[phonons alone in r2SCAN, at 300 K] orthorhombic RhSn3 (Cmce, #64): electron mean free path λ at room temperature (r2SCAN) = 8.7 nm
[phonons alone in r2SCAN, at 300 K] monoclinic Sc6O5 (C2/m, #12): electron mean free path λ at room temperature (r2SCAN) = 2.3 nm
[phonons alone in r2SCAN, at 300 K] Mg5Cd2In5 (C2/m): electron mean free path λ at room temperature (r2SCAN) = 8.8 nm